{"formula": "beryllium diiodide", "sg": "I-42d, #122", "case": "spin-restricted", "xc": "r2SCAN+rVV10", "density [g/cm³]": 4.54, "cohesive energy [eV/atom]": 2.91, "expt.": "BeI2 (phase not stated): density = 4.32 g/cm³ (298 K), cohesive energy = 2.52 eV per atom (heats of formation)"}
{"formula": "zinc selenite", "sg": "R-3, #148", "xc": "r2SCAN+rVV10", "density [g/cm³]": 4.91, "cohesive energy [eV/atom]": 3.77, "expt.": "ZnSeO3 (orthorhombic): density = 4.75 g/cm³ (calculated from X-ray cell)"}
{"formula": "SrGdCrO4", "sg": "C2/m", "xc": "r2SCAN+U", "density [g/cm³]": 6.68, "energy above competing phases [meV/atom]": 5}
{"formula": "Ba2YCuO4", "sg": "P4/mmm, #123", "xc": "r2SCAN", "density [g/cm³]": 5.31, "cohesive energy [eV/atom]": 5.64}